{"formula": "Y2CoNi3", "sg": "R-3m", "xc": "DFT-r2SCAN", "net magnetic moment [μB per atom]": 0.00}
{"formula": "A15 V3Ge", "sg": "Pm-3n", "xc": "DFT-r2SCAN", "Curie Weiss temperature [K]": 9.2}